3R-InCuO₂
functional: r²SCAN
unit-cell volume (hexagonal axes, 12 atoms): 164.1 Å³